{"formula": "Ba2HgS5", "sg": "No. 62", "xc": "r2SCAN+rVV10", "elastic constant (C44) [GPa]": 24.5, "elastic constant (C55) [GPa]": 17.4, "elastic constant (C66) [GPa]": 13.2}
{"formula": "C13H14O4", "sg": "No. 2", "xc": "r2SCAN+rVV10", "elastic constant (C24) [GPa]": 1.3, "elastic constant (C25) [GPa]": 3.2, "elastic constant (C26) [GPa]": -2.9, "elastic constant (C34) [GPa]": 0.1, "elastic constant (C35) [GPa]": 1.0, "elastic constant (C36) [GPa]": -0.3}
{"formula": "Cs2KPaS4", "sg": "P2/m", "xc": "r2SCAN+rVV10", "elastic constant (C46) [GPa]": 4.8}
{"formula": "DyFe6Ga6", "sg": "No. 71", "xc": "r²SCAN", "elastic constant (C11) [GPa]": 243, "elastic constant (C12) [GPa]": 60.1, "elastic constant (C13) [GPa]": 85.2, "elastic constant (C22) [GPa]": 262, "elastic constant (C23) [GPa]": 47.1, "elastic constant (C33) [GPa]": 251}
{"formula": "C6H3Cl2OTl", "sg": "No. 14", "xc": "r2SCAN+rVV10", "elastic constant (C44) [GPa]": 7.4, "elastic constant (C55) [GPa]": 6.6, "elastic constant (C66) [GPa]": 4.4, "elastic constant (C15) [GPa]": 0.3, "elastic constant (C25) [GPa]": -0.4, "elastic constant (C35) [GPa]": 1.4}
{"formula": "Cu3Ti2Ta2O12", "sg": "C2/m", "xc": "r²SCAN", "elastic constant (C11) [GPa]": 370, "elastic constant (C12) [GPa]": 118, "elastic constant (C13) [GPa]": 195, "elastic constant (C22) [GPa]": 457, "elastic constant (C23) [GPa]": 132, "elastic constant (C33) [GPa]": 385}
{"formula": "ZnPtTeO6", "sg": "No. 102", "xc": "r²SCAN", "elastic constant (C11) [GPa]": 244, "elastic constant (C12) [GPa]": 201, "elastic constant (C13) [GPa]": 142, "elastic constant (C33) [GPa]": 447, "elastic constant (C44) [GPa]": 93.0, "elastic constant (C66) [GPa]": 185}
{"formula": "C10H9NO6Zn", "sg": "P-1", "xc": "r2SCAN+rVV10", "elastic constant (C11) [GPa]": 48.4, "elastic constant (C12) [GPa]": 20.3, "elastic constant (C13) [GPa]": 22.4, "elastic constant (C22) [GPa]": 28.9, "elastic constant (C23) [GPa]": 27.1, "elastic constant (C33) [GPa]": 75.1}
{"formula": "LaYPdCu", "sg": "No. 38", "xc": "r²SCAN", "elastic constant (C44) [GPa]": 17.3, "elastic constant (C55) [GPa]": 26.0, "elastic constant (C66) [GPa]": 24.2}
{"formula": "PbSn3Te4", "sg": "Pm-3m", "xc": "r2SCAN+rVV10", "elastic constant (C11) [GPa]": 132, "elastic constant (C12) [GPa]": 2.6, "elastic constant (C44) [GPa]": 16.0}
{"formula": "marcasite-type ruthenium dinitride", "xc": "r²SCAN", "elastic constant (C11) [GPa]": 644, "elastic constant (C12) [GPa]": 158, "elastic constant (C13) [GPa]": 238, "elastic constant (C22) [GPa]": 793, "elastic constant (C23) [GPa]": 77.2, "elastic constant (C33) [GPa]": 472}
{"formula": "Ca2ZnGa3", "sg": "No. 8", "xc": "r²SCAN", "elastic constant (C46) [GPa]": 12.3}
{"formula": "C2H9GaN2", "sg": "Cc", "xc": "r2SCAN+rVV10", "elastic constant (C44) [GPa]": 3.6, "elastic constant (C55) [GPa]": 2.8, "elastic constant (C66) [GPa]": 7.8, "elastic constant (C15) [GPa]": 0.1, "elastic constant (C25) [GPa]": 0.4, "elastic constant (C35) [GPa]": 0.0}
{"formula": "Ca2Pt2ZnSn3", "sg": "No. 8", "xc": "r²SCAN", "elastic constant (C44) [GPa]": 65.0, "elastic constant (C55) [GPa]": 41.9, "elastic constant (C66) [GPa]": 33.3, "elastic constant (C15) [GPa]": 6.7, "elastic constant (C25) [GPa]": 1.3, "elastic constant (C35) [GPa]": 5.0}
{"formula": "CeCoAl", "sg": "No. 12", "xc": "r²SCAN", "elastic constant (C44) [GPa]": 64.0, "elastic constant (C55) [GPa]": 38.2, "elastic constant (C66) [GPa]": 65.9, "elastic constant (C15) [GPa]": -0.4, "elastic constant (C25) [GPa]": 11.5, "elastic constant (C35) [GPa]": -52.7}
{"formula": "ScZr3Rh12", "sg": "P4/mmm", "xc": "r²SCAN", "elastic constant (C11) [GPa]": 325, "elastic constant (C12) [GPa]": 172, "elastic constant (C13) [GPa]": 172, "elastic constant (C33) [GPa]": 323, "elastic constant (C44) [GPa]": 145, "elastic constant (C66) [GPa]": 145}
{"formula": "ScTi2Al3", "sg": "No. 74", "xc": "r²SCAN", "elastic constant (C11) [GPa]": 158, "elastic constant (C12) [GPa]": 71.2, "elastic constant (C13) [GPa]": 74.1, "elastic constant (C22) [GPa]": 162, "elastic constant (C23) [GPa]": 72.7, "elastic constant (C33) [GPa]": 155}
{"formula": "ordered LaGa0.25Al0.75", "sg": "No. 25", "xc": "r²SCAN", "elastic constant (C44) [GPa]": 15.3, "elastic constant (C55) [GPa]": 2.2, "elastic constant (C66) [GPa]": 48.1}
{"formula": "Sc6PSe2S3", "sg": "No. 12", "xc": "r²SCAN", "elastic constant (C11) [GPa]": 162, "elastic constant (C12) [GPa]": 51.6, "elastic constant (C13) [GPa]": 65.6, "elastic constant (C22) [GPa]": 161, "elastic constant (C23) [GPa]": 68.6, "elastic constant (C33) [GPa]": 155}
{"formula": "Y2ScSb2", "sg": "P4/mbm", "xc": "r2SCAN+rVV10", "elastic constant (C11) [GPa]": 126, "elastic constant (C12) [GPa]": 38.3, "elastic constant (C13) [GPa]": 47.2, "elastic constant (C33) [GPa]": 128, "elastic constant (C44) [GPa]": 53.4, "elastic constant (C66) [GPa]": 50.0}
{"formula": "C16H22CdN4O8", "sg": "No. 2", "xc": "r2SCAN+rVV10", "elastic constant (C45) [GPa]": 1.0, "elastic constant (C46) [GPa]": -2.8, "elastic constant (C56) [GPa]": 2.2}
{"formula": "ZnSeO3 (zinc selenite)", "sg": "No. 61", "xc": "r²SCAN", "elastic constant (C11) [GPa]": 112, "elastic constant (C12) [GPa]": 79.7, "elastic constant (C13) [GPa]": 22.7, "elastic constant (C22) [GPa]": 166, "elastic constant (C23) [GPa]": 39.5, "elastic constant (C33) [GPa]": 53.8}
{"formula": "Ag2HgSiTeS3", "sg": "Cm", "xc": "r2SCAN+rVV10", "elastic constant (C46) [GPa]": -0.9}
{"formula": "Sr(OH)I", "sg": "Pnma", "xc": "r²SCAN", "elastic constant (C44) [GPa]": 10.8, "elastic constant (C55) [GPa]": 12.9, "elastic constant (C66) [GPa]": 9.7}
{"formula": "Ca3GeS4", "sg": "No. 25", "xc": "r²SCAN", "elastic constant (C44) [GPa]": 26.4, "elastic constant (C55) [GPa]": 51.8, "elastic constant (C66) [GPa]": 29.7}
{"formula": "Zr3Ta3FeGa2", "sg": "No. 189", "xc": "r²SCAN", "elastic constant (C11) [GPa]": 257, "elastic constant (C12) [GPa]": 92.1, "elastic constant (C13) [GPa]": 117, "elastic constant (C33) [GPa]": 203, "elastic constant (C44) [GPa]": 103}
{"formula": "SeS2 (selenium disulphide)", "sg": "No. 5", "xc": "r2SCAN+rVV10", "elastic constant (C11) [GPa]": 15.2, "elastic constant (C12) [GPa]": 7.6, "elastic constant (C13) [GPa]": 13.8, "elastic constant (C22) [GPa]": 16.8, "elastic constant (C23) [GPa]": 16.6, "elastic constant (C33) [GPa]": 108}
{"formula": "Ni9Se8", "sg": "No. 225", "xc": "r²SCAN", "elastic constant (C11) [GPa]": 139, "elastic constant (C12) [GPa]": 65.1, "elastic constant (C44) [GPa]": 38.5}
{"formula": "TaNb6Al", "sg": "No. 65", "xc": "r²SCAN", "elastic constant (C44) [GPa]": 48.7, "elastic constant (C55) [GPa]": 34.0, "elastic constant (C66) [GPa]": 49.4}
{"formula": "Pd2InSi", "sg": "No. 59", "xc": "r²SCAN", "elastic constant (C11) [GPa]": 135, "elastic constant (C12) [GPa]": 116, "elastic constant (C13) [GPa]": 99.2, "elastic constant (C22) [GPa]": 160, "elastic constant (C23) [GPa]": 98.4, "elastic constant (C33) [GPa]": 152}
{"formula": "Mg3Mo2O8(SeO3)", "sg": "No. 2", "xc": "r²SCAN", "elastic constant (C45) [GPa]": 3.5, "elastic constant (C46) [GPa]": 3.7, "elastic constant (C56) [GPa]": 4.9}
{"formula": "KSbB2O6", "sg": "Cc", "xc": "r²SCAN", "elastic constant (C11) [GPa]": 73.1, "elastic constant (C12) [GPa]": 35.3, "elastic constant (C13) [GPa]": 76.7, "elastic constant (C22) [GPa]": 173, "elastic constant (C23) [GPa]": 20.6, "elastic constant (C33) [GPa]": 117}